Computed values

compound; space group; case; method; AMSET input static dielectric constant ε0; polar phonon effective energy ħω_eff [meV]
LiBC4N4; P-43m; -; phonons at Γ and the response to a field (r²SCAN); 2.7; 45
Bi1 Ga2 Se4; P4/nnc, tetragonal; temperature: 900, bands: hse06, carriers: electrons, doping: 19; phonons at Γ and the response to a field (r²SCAN+rVV10); 16.1; 21